Computed values

At the HSE06 level, the (-111) surface of In2CrTiF8 [P-1] (ending in F over F and F, from the bulk band edges) shows a CBM depth below vacuum of 3.00 eV.